{"formula": "Cu4CdZnSn2S8", "sg": "P-42m", "xc": "r2SCAN", "mass density [g/cm3]": 4.69, "formation energy ΔEcp relative to the most competing phases [meV per atom]": 10, "cohesive energy Ec [eV/atom]": 3.55}
{"formula": "NiVO(AsO4)", "sg": "C2/c", "xc": "r²SCAN+U", "mass density [g/cm3]": 4.70, "formation energy ΔEcp relative to the most competing phases [meV per atom]": 50}
{"formula": "Ta2Re2S7Te", "sg": "P3m1", "xc": "r²SCAN+D3(BJ)", "mass density [g/cm3]": 7.748, "mean nearest-neighbour distance [angstrom]": 2.451, "a-axis length [angstrom]": 3.300, "unit cell dimension c [angstrom]": 24.68, "mean distance d_avg of the 6 nearest atoms from the Re site [angstrom]": 2.475}
{"formula": "RbGaSnTe4", "sg": "P4/nbm", "xc": "r²SCAN+rVV10", "mass density [g/cm3]": 4.76, "formation energy ΔEcp relative to the most competing phases [meV per atom]": 14, "cohesive energy Ec [eV/atom]": 3.03}
{"formula": "BeCu2PbSe4", "sg": "I-42m", "xc": "r2SCAN", "mass density [g/cm3]": 6.145, "mean nearest-neighbour distance [angstrom]": 2.348, "a-axis length [angstrom]": 5.671, "unit cell dimension c [angstrom]": 11.08, "mean distance d_avg of the 4 nearest atoms from the Pb site [angstrom]": 2.750}
{"formula": "amorphous Sb38Se57S5", "xc": "r²SCAN+rVV10", "remark": "a learned potential made the glass", "ρ [g/cm3]": 5.15}
{"formula": "Sc2HfN3", "sg": "P-3m1", "xc": "r2SCAN", "mass density [g/cm3]": 7.51, "formation energy ΔEcp relative to the most competing phases [meV per atom]": 34, "cohesive energy Ec [eV/atom]": 6.93, "electronic DOS g(EF) [per eV per atom]": 0.16}
{"formula": "Ba2La2Nd2Mg3HfTa2O18", "sg": "P21/c", "xc": "r2SCAN", "mass density [g/cm3]": 7.39, "formation energy ΔEcp relative to the most competing phases [meV per atom]": 24}
{"formula": "melt-quenched amorphous Fe71Ta8B21 (at.%)", "xc": "r2SCAN", "remark": "a learned potential made the glass", "ρ [g/cm3]": 8.534, "ΔE_form [eV/atom]": 0.009}
{"formula": "Tm5Cd3", "sg": "P4/mmm", "xc": "r2SCAN", "mass density [g/cm3]": 9.29, "formation energy ΔEcp relative to the most competing phases [meV per atom]": 32, "electronic DOS g(EF) [per eV per atom]": 0.66}
{"formula": "Sc5Pd3", "sg": "P63/mcm", "xc": "r2SCAN", "mass density [g/cm3]": 5.75, "formation energy ΔEcp relative to the most competing phases [meV per atom]": 35, "cohesive energy Ec [eV/atom]": 4.74, "electronic DOS g(EF) [per eV per atom]": 0.86}
{"formula": "W2Ru2Cu3Ni", "sg": "Cmmm", "xc": "r2SCAN", "mass density [g/cm3]": 13.07, "mean nearest-neighbour distance [angstrom]": 2.558}